crystal & space group & method & DOS(E$_{F}$) [per eV per atom] \\
\hline
La2Ag2Ga & C2/m & DFT-r2SCAN & 0.87 \\
Mo2CoPt & Pmm2 & DFT-r2SCAN & 0.47 \\
Co$_{2}$HfGa & #225 & DFT-r2SCAN & 0.24 \\
Ba12RhPd6 & R-3 & DFT-r2SCAN & 0.70 \\
CaCu$_{3}$Al$_{2}$ & #191 & DFT-r2SCAN & 0.35 \\
HfPt$_{2}$Ag & #123 & DFT-r2SCAN & 0.25 \\
Dy6Zn23 & Fm-3m & DFT-r2SCAN & 0.31 \\
LaGeS3 & Pna21 & DFT-r2SCAN & 0.054 \\
NpIrAl$_{4}$Si$_{2}$ & #123 & DFT-r2SCAN & 0.28 \\
La12AgIn3 & P4/mmm & DFT-r2SCAN & 1.16 \\
Pt$_{3}$RhTe$_{8}$ & #12 & r2SCAN+rVV10 & 0.18 \\
La$_{3}$RuBi & #62 & r2SCAN+rVV10 & 0.58 \\
Li$_{2}$La$_{2}$Si$_{3}$ & #63 & DFT-r2SCAN & 0.14 \\
Sr5Mg3 & P63/mcm & DFT-r2SCAN & 0.84 \\
VMo$_{2}$Al & #40 & DFT-r2SCAN & 0.59 \\
Sr$_{2}$Au$_{3}$Al$_{4}$Si & #115 & DFT-r2SCAN & 0.42 \\
Mg4Pt2Ga3 & C2/m & DFT-r2SCAN & 0.25 \\
Mg$_{2}$CoGa & #194 & DFT-r2SCAN & 0.53 \\
LiMgGa$_{4}$ & #187 & DFT-r2SCAN & 0.25 \\
Sc4PN2 & Cmcm & DFT-r2SCAN & 0.40 \\
YRuIn & #11 & DFT-r2SCAN & 0.61 \\
K$_{3}$AgCd$_{2}$F$_{9}$ & #164 & DFT-r2SCAN & 0.18 \\
Eu$_{2}$V$_{2}$O$_{7}$ & #12 & DFT-r2SCAN & 0.32 \\
NpRh$_{3}$Zn$_{2}$ & #164 & DFT-r2SCAN & 0.48 \\